tetragonal ScRuCo₂C in P4/mmm was studied in PBEsol (remark: other calculations of this phase find no net moment), where its magnetic moment equals 0.94 μB per formula unit.
Within r2SCAN, monoclinic CoNi₃Pt₂ in P2/m is found to have a total magnetic moment of 5.27 μB/formula unit.
Within r2SCAN, trigonal Ca₂₄RhRu₅O₃₆ in P3̄ (remark: the magnetic order is undecided) is found to have a magnetic moment per formula unit of 2.04 μB.
Within WC, orthorhombic Nb₃CrN₃ in Immm (remark: another spin order may be lower) is found to have a magnetic moment per formula unit of 1.01 μB.
Within r²SCAN+rVV10, tetragonal ScTe in P4/nmm is found to have a total magnetic moment per formula unit of 0.00 Bohr magnetons.
Within r²SCAN+rVV10, tetragonal TlHo₅Te₄ in I4/m (remark: 4f moments left out) is found to have a magnetic moment of 0.00 μB per formula unit.
Within r2SCAN, RuRhAl4 in P4/mmm is found to have a magnetic moment of 0.00 μB per formula unit.
Within PBE, tetragonal LaMnAl₂ in P4/mmm (remark: another spin order may be lower) is found to have a total magnetic moment of 1.34 μB/formula unit.
orthorhombic La₂Co₂O₅ in Ima2 was studied in r²SCAN+U, where its total spin moment equals 0.00 μB per formula unit.
Within r2SCAN, CsKLaTaO5 in P4/nmm is found to have a net moment of 0.00 μB/formula unit.
Within HSE06, trigonal KCu₃S₂ in P3̄m1 is found to have a magnetic moment per formula unit of 0.00 μB.
Within r²SCAN+rVV10, Mg3Nb6O11 in P-3m1 is found to have a total spin moment per formula unit of 0.00 μB.
Within r2SCAN, Pd7Se2 in P21/c is found to have a net moment of 0.00 μB/formula unit.
rhombohedral Sc₂MnCo₄Al in R3̄m was studied in r2SCAN, where its magnetic moment equals 0.00 μB per formula unit.
Within vdW-DF-C09, trigonal V₂IrNi₂Si₄ in P3m1 (remark: another spin order may be lower) is found to have a total magnetic moment per formula unit of 1.47 μB.
Within r2SCAN, TaNbB4 in Cmcm is found to have a net moment of 0.00 μB/formula unit.